Simulation summary

RPBE gives Hg$_{3}$SSe$_{5}$Zn$_{3}$ (P3m1) a unit cell volume of 326.8 Å³ and a number of formula units Z of 1.